rhombohedral As2S2Se in R3m was studied in PBEsol+D3, where its directional harmonic mean hole mass ⟨1/mh*⟩⁻¹ equals 0.448 mₑ.